Calculated properties

formula, theory, log10 of the holes per cm³, log10 of the solubility per cm³, supersaturation [eV]
Al-doped 4H-SiC (10^20.2 cm⁻³) grown at 2200 °C with an anion share of 0.8, r2SCAN, 19.77, 20.62, -0.451